Computed values

[r²SCAN+rVV10] BaInN in #129: unit cell volume = 141.0 Å³, number of atoms in the cell = 6
[r²SCAN+U] PuSbO5 in #15: cell volume V (28 atoms) = 387.8 Å³, volume per atom = 13.85 Å³
[r²SCAN+U] RbNiFeF6 in #149: unit cell volume = 147.7 Å³, number of atoms in the cell = 9
[PBEsol+SOC] diamond cubic elemental tin: unit cell volume = 280.7 Å³, number of atoms in the cell = 8, volume per atom = 35.08 Å³
[GGA-PBEsol] Sr4Pb4SiGe3 in #6: cell volume V = 340.2 Å³, number of formula units Z = 1
[PET-MAD-S 1.6 (machine-learned potential)] hafnium indium carbide MAX phase in #194: volume of the unit cell (Z = 2) = 139.7 Å³
[PBE+D3(BJ)] GaAlAsSb in #25: volume of the unit cell (4 atoms) = 104.0 Å³
[HSE06+D3(BJ)] Mo3HfS7Te in #156: volume of the unit cell = 219.7 Å³, number of atoms in the cell = 12
[optB86b-vdW] Y3O3(OH)Se in #5: unit cell volume (Z = 4) = 528.8 Å³
[GGA-PBE] mercuric selenide (HgSe) in #154: unit-cell volume = 180.1 Å³, number of atoms in the cell = 6
[r²SCAN] MoFe3Au3ZnSn in #99: unit-cell volume = 1160 Å³, number of formula units Z = 8, volume per atom = 16.11 Å³
[HSE06+D3] Ba2Sr2Cu2MgScO5TeSeF in P4/nmm: unit cell volume (32 atoms) = 528.6 Å³